Computed values

- Ag2AsPN4 (space group I-4): LDA electron band mass 0.31 m_e
- LaRuIrGe2 (space group I-4m2), Ru-99 Moessbauer spectrometry: r2SCAN Ru IS vs. Ru metal -0.51 mm/s, Mössbauer quadrupole coupling of ruthenium -0.07 mm/s, electric field gradient V_zz at Ru -0.93 ×10²¹ V/m², asymmetry parameter η of the Ru EFG tensor 0.00
- Ba2GeTe2S2 (space group P21/m), absolute temperature 300 K: r2SCAN+rVV10 a-axis κ_ph within one 100 nm crystallite 0.76 W/m-K, b-axis lattice thermal conductivity of a single 100 nm grain 1.2 W/m-K, phonon thermal conductivity in the c direction inside one 100 nm grain 0.84 W/m-K
- Mn2InC (space group P63/mmc): r2SCAN bulk elastic modulus 136 GPa
- KCP (space group Cc): LDA bulk elastic modulus 11 GPa
- Ba2NiTaO6 (space group Fm-3m): r2SCAN+U optical absorption per unit volume of a small spherical particle in water between 400 and 700 nm 3.5 μm²/μm³, optical absorption per unit volume of a small spherical particle in water between 700 and 1350 nm 29 μm²/μm³
- NaLa(CO3)2 (space group Pmc21): r2SCAN E above hull 0.0 meV/atom, atomisation energy per atom 6.04 eV atom⁻¹, density 3.91 g/cm³
- MnFePt2Ni4 (space group Pmm2): PBEsol+DMFT largest long-lived d-shell local moment in the paramagnetic state 3.601 μ_B, largest equal-time local magnetic moment of any d shell 3.757 μ_B
- O3-LiTiS2: r2SCAN Pugh ratio (K/G) 1.44, speed of longitudinal sound waves 6.48 km/s, sound velocity v_T (shear mode) 3.89 km/s, average speed of sound 4.31 km/s, Θ_D 506 K, minimum phonon thermal conductivity 1.2 W/m-K
- CaPt3P (space group I4mm): r2SCAN optical absorption per unit volume of a small spherical particle in water between 400 and 700 nm 15 μm²/μm³, optical absorption per unit volume of a small spherical particle in water between 700 and 1350 nm 5.2 μm²/μm³
- YSb3 (space group Pmm2): r2SCAN+rVV10 mean interband ε″ (800–2500 nm) 39
- Fe9ZnGe2 (space group I4/mmm): r2SCAN modulus of elasticity in shear 45 GPa
- Tl2TeO3 (space group P21/c), Nb-on-Te substitution: HSE06 (+/-) transition level above the valence band 2.00 eV, (+/-) transition level below the conduction band 1.10 eV
- TiW2Se2S4 (space group P3m1): r2SCAN+rVV10 g(E_F) 0.070 per eV per atom
- V5CrGa2 (space group P-4m2): r2SCAN elastic stiffness constant C11 247 GPa, elastic stiffness constant C12 71.6 GPa, elastic stiffness constant C13 64.4 GPa, elastic stiffness constant C33 259 GPa, elastic stiffness constant C44 77.1 GPa, elastic stiffness constant C66 77.8 GPa
- CuNiSe4 (space group C2/m): r2SCAN plasma frequency ω_p 4.57 eV, rms electron group velocity at E_F 6.26 ×10⁵ m/s, ρ_0 × λ 15.6 ×10⁻¹⁶ Ω m², lowest plasma frequency ω_p 3.54 eV, maximum plasma frequency 5.10 eV, resistivity–mean free path product along the best axis 12.9 ×10⁻¹⁶ Ω m²
- Ba2Ir2In (space group Immm): r2SCAN per-atom electron population of the occupied In(5p) states 2.4, indium 5p band centre (filled states only, Fermi level at zero) -2.45 eV
- Pd4Au5 (space group I4/mmm): r2SCAN bulk elastic modulus 169 GPa
- BaTeO3 (space group P21/m), n-type carriers: HSE06 with spin–orbit coupling maximum PF/τ at 300 K 11 ×10¹⁰ W/(m K² s), maximum PF/τ at 600 K 20 ×10¹⁰ W/(m K² s), maximum PF/τ at 900 K 29 ×10¹⁰ W/(m K² s)
- Ba3Cd2P4 (space group C2/m): PBEsol average Cd-site bond length (3 nearest neighbors) 2.653 angstrom
- Ba2Hf3O8 (space group C2/m): r2SCAN mean atomic volume 16.4 Å3/atom
- NaLaTi2O6 (space group R3), neutral vacancy on the Ti sublattice (site 2 of 2), supercell of 40 atoms: r2SCAN-L (remark: doubtful: the cell isn't fully relaxed) net spin magnetization integrated over the cell 4.002 μ_B, largest atomic spin magnetic moment 0.564 μ_B
- Mg3Ti2TaN6 (space group C2/m): r2SCAN bulk elastic modulus 221 GPa
- TiNbCu2Si4 (space group P4mm): r2SCAN bulk elastic modulus 158 GPa
- Ti3C2As(0001) (space group P63/mmc): r2SCAN work function 5.02 eV
- Ag3BO3 (space group R-3c), Be-on-B substitution, equilibrated with the crystal's decomposition phases: r2SCAN with HSE06 band edges (remark: further charges may be stable) defect formation enthalpy with the Fermi energy at midgap 1.13 eV
- Ba3SrGe2 (space group Ibam): HSE06 with spin–orbit coupling intrinsic Seebeck coefficient at 300 K with DOS scattering -351 uV/K, intrinsic Seebeck coefficient at 600 K with DOS scattering -206 uV/K, intrinsic Seebeck coefficient at 900 K with DOS scattering -141 uV/K
- LiAgPuBr6 (space group P-31c): r2SCAN+rVV10 magnetic moment 0.44 μB per atom
- Hf5PbSe8 (space group C2/m): rVV10 calculated E_g 0.00 eV
- In2AlGaTe4 (space group C2): PBEsol (remark: without LO-TO splitting) highest-frequency Γ mode without LO–TO splitting 305 1/cm
- TaSb (space group P-6m2): r2SCAN magnetic moment 0.00 μB per atom
- FeIrAl2 (space group Fm-3m): r2SCAN intensity reflection coefficient at 450 nm 46 %, intensity reflection coefficient at 550 nm 56 %, intensity reflection coefficient at 633 nm 53 %, intensity reflection coefficient at 650 nm 53 %